Calculated properties

We ran r²SCAN on La3Ir7Ge2 in R-3m and found that its optical absorption per unit volume of a small spherical particle in water between 400 and 700 nm is 13 μm²/μm³ and its optical absorption per unit volume of a small spherical particle in water between 700 and 1350 nm is 2.8 μm²/μm³.
Experimentally, TiCl2 (P-3m1) has a formation enthalpy of -513.8 kJ/mol, or -1.775 eV/atom (298 K). We ran optB88-vdW on CdI2-type TiCl2 in P-3m1 and found that its formation enthalpy is -1.70 eV atom⁻¹.
When antisite Cu on the Hg sublattice in wurtzite-stannite Cu2HgGeS4 in Pmn2_1 is calculated with r2SCAN with HSE06 band edges, the acceptor ionization energy (0/-) is 0.05 eV and the trap depth E_c − E_t (0/-) is 1.13 eV.
When C17H11Br2NO2 in P-1 is calculated with r2SCAN+rVV10, the m_e* at 3° from b is 2.7 m_0, the electron mass 14° off the a-axis is 17 m_0 and the electron effective mass at 5° from c* is 48 m_0.
When electron transport in SrHfO3 in R-3c is calculated with r2SCAN+SOC, the S at carrier concentration 1e+18 cm⁻³ and T = 900 K is -676 uV/K, the S at carrier concentration 1e+19 cm⁻³ and T = 900 K is -479 uV/K, the S at carrier concentration 1e+20 cm⁻³ and T = 900 K is -288 uV/K and the S at carrier concentration 1e+21 cm⁻³ and T = 900 K is -133 uV/K.
We ran r²SCAN on TlPaTeO6 in P-31c and found that its m_e* in the ab plane is 28 m_0 and its electron effective mass along the c axis is 17 m_0.
Measurements on unstrained ZnTe (zincblende, F-43m) find a hole mass of 0.65 m_e (300 K). We ran PBEsol+D3 on wurtzite ZnTe (-3% (11-20) biaxial strain) and found that its orientationally averaged effective hole mass (harmonic average) is 0.207 m_0, its strain-induced change in total energy is 12.94 meV atom⁻¹ and its average of the two in-plane principal stresses (tension taken as positive) is -2.138 GPa.
When SnZnSeTe in Cc is calculated with HSE, the calculated energy gap is 0.61 eV.
We ran r²SCAN on PdInGa4 in I4/mcm and found that its hyperbolic bandwidth is 0.00 eV and its average interband contribution to Im(ε) in the 800–2500 nm range is 70.
When Ti6C5 in C2/m is calculated with r²SCAN, the formation enthalpy is -0.98 eV atom⁻¹.
We ran r²SCAN on 119Sn Mössbauer spectroscopy of Mg5Ni6Sn in Cmmm and found that its Sn isomer shift δ (vs. CaSnO3 or SnO2) is 1.34 mm/s, its Sn Mössbauer ΔE_Q is -0.06 mm/s, its principal EFG component V_zz at the Sn site is 0.77 ×10²¹ V/m² and its Sn quadrupolar asymmetry parameter η_Q is 0.05.
When C13H12Br2N2Zn in P-1 is calculated with r2SCAN+rVV10 shifted to the HSE06 gap, the calculated E_onset − E_g is 0.05 eV, the direct absorption edge (α = 10 μm⁻¹) is 2.58 eV, the direct absorption coefficient at 589 nm is 0.00 per μm and the limiting efficiency of a 0.5-micrometre-thick solar cell based on the direct absorption spectrum is 11.3 %.
When the KTbS2(11-20) surface in R-3m (t_film = 4.0 Å) is calculated with SevenNet-0+D3(BJ) (machine-learned potential), the surface energy γ is 0.74 J m⁻².
When AuIrS2 in P6_3/mmc (absolute temperature 600 K) is calculated with r²SCAN, the frequency below which phonons contribute 50% of κ_L is 57 cm⁻¹ and the frequency below which phonons contribute 90% of κ_L is 138 cm⁻¹.
We ran r2SCAN+U on Tb2Cu(SO4)2(TeO3)2 in P-1 and found that its principal EFG component V_zz at the S site is -1.83 ×10²¹ V/m², its S quadrupolar asymmetry parameter η_Q is 0.95, its S quadrupolar coupling constant C_Q (absolute value) is 3.06 MHz and its S NQR frequency ν_NQR (highest line) is 1.75 MHz.
When In2SbGaAlAs5 in Cm is calculated with SevenNet-0 (machine-learned potential), the frequency of the lowest Γ-point optical mode (negative values denote imaginary frequencies) is 34.53 cm⁻¹.